crystal & space group & theory & E_hull [meV per atom] & cohesive energy (E_coh) [eV/atom] & DOS(EF) [per eV per atom] & bare linear specific-heat coefficient γb [mJ/(mol K²)] & density [g cm⁻³] \\
\hline
orthorhombic Ca3Rh & Cmcm, #63 & r²SCAN+rVV10 & 12 & 3.38 & 0.60 & 5.64 & 3.13 \\